Computed values

Be2B2O3 (space group I4_1/amd, #141) by r2SCAN → unit cell volume (28 atoms) 193.8 Å³, volume per atom 6.920 Å³
ordered Ta0.75Nb0.25N (space group P-6m2, #187) by PET-MAD-S 1.6 (machine-learned potential) → volume of the conventional unit cell (8 atoms) 86.17 Å³
Ag2Au4In (space group Cm) by PBEsol → unit-cell volume (Z = 2) 243.7 Å³, volume per atom 17.41 Å³
Li6Si (space group R-3m, #166) by HSE06 → volume of the conventional unit cell (hexagonal axes, 21 atoms) 346.7 Å³, volume per atom 16.51 Å³
CsLa3Ni8Ge8 (space group P2/c) by r2SCAN → cell volume V (40 atoms) 764.4 Å³
In3Ir (space group Pnma, #62) by r2SCAN → unit cell volume (16 atoms) 334.4 Å³
half-Heusler PtMgSb by LDA → volume of the conventional unit cell (12 atoms) 242.4 Å³
SiGe5N8 (space group Cc, #9) by r2SCAN → unit cell volume 673.2 Å³, number of formula units Z 4
lithium hexafluorohafnate (Li2HfF6) (space group P-31m, #162) by WC → unit-cell volume (9 atoms) 100.8 Å³
Rh2Al3 (space group I4/mmm) by MACE-MPA-0 (machine-learned potential) → unit cell volume 137.7 Å³, number of atoms in the cell 10
Ti2CaBaO6 (space group P4mm, #99) by PBE → unit cell volume 128.6 Å³, number of atoms in the cell 10
Zn3Mg2O5 (space group R-3m, #166) by PET-OMAD-S (machine-learned potential) → cell volume (hexagonal axes) 287.2 Å³, number of formula units Z 3
Hg2SeTe (space group R-3m, #166) by PBE → volume of the unit cell (hexagonal axes) 320.8 Å³, number of formula units Z 3
ordered Cd0.5Zn0.5O (space group P3m1, #156) by MACE-MPA-0 (machine-learned potential) → unit cell volume (4 atoms) 58.34 Å³
Au3AgCu4 (space group I4/mmm, #139) by r2SCAN → volume of the conventional unit cell 231.8 Å³, number of formula units Z 2
Al4PAs3 (space group P-43m) by PBEsol → cell volume V (8 atoms) 178.0 Å³
Ag2UCl6 (space group P-3) by r²SCAN+rVV10 → cell volume 392.2 Å³, number of atoms in the cell 18, volume per atom 21.79 Å³
PaAg3F8 (space group I4/mmm, #139) by r2SCAN → unit-cell volume 362.4 Å³, number of atoms in the cell 24
NiVGe (space group Pnma, #62) by r2SCAN → conventional cell volume 158.0 Å³, number of atoms in the cell 12
Zn6Cu2Ag2LuLa (space group Imm2, #44) by PBEsol → unit cell volume 403.9 Å³, number of formula units Z 2, volume per atom 16.83 Å³
RbCs3Te2 (space group P-4m2, #115) by PBEsol+D3(BJ) → conventional cell volume 310.6 Å³, number of formula units Z 1, volume per atom 51.77 Å³
LiZr4S7 (space group P-3m1) by r²SCAN+rVV10 → unit cell volume 241.6 Å³, number of formula units Z 1
lithium hafnate (Li2HfO3) (space group C2/c, #15) by MACE-MPA-0 (machine-learned potential) → unit cell volume (Z = 4) 243.6 Å³
C6H14Cl4N4 (space group Pnnm, #58) by r²SCAN+rVV10 → unit-cell volume (56 atoms) 560.0 Å³